| compound | space group | theory | result |
|---|---|---|---|
| MgBe₃B₂N₂ | #160 | DFT-r2SCAN | formation energy -0.78 eV per atom |
| Cu₂Ni₂AgAuIn₄ | #8 | HISS+SOC | calculated band gap 0.00 eV |
| Mn₃FeSn₂(PO₄)₆ | #1 | r2SCAN+U | volume 12.4 Å³ per atom |
| Mo3Al2GeSi3 | C2 | DFT-r2SCAN | electrons per atom (filled shells, Mo 4d) 5.6; band centre from the Fermi level (filled shells, Mo 4d) -2.49 eV; electrons per atom (filled shells, Al 3p) 2.1; band centre from the Fermi level (filled shells, Al 3p) -4.30 eV; electrons per atom (filled shells, Ge 4s) 1.2; band centre from the Fermi level (filled shells, Ge 4s) -9.08 eV |